antifluorite Mg2Pb
functional: DFT (r2SCAN)
computed dE_g^dir/d ln V: -5.52 eV
bulk modulus (K): 42.2 GPa
lab value: bulk modulus 38.6 GPa (Voigt average from measured stiffnesses)